Computed values

Y3ScCu4 [P4/mmm]; DFT-r2SCAN; interband ε_2 at 3 eV 6.7; interband ε_2 at 5 eV 8.1
ordered Mg0.2Cd0.8Te [I-4m2]; MS2; enthalpy of formation -0.51 eV atom⁻¹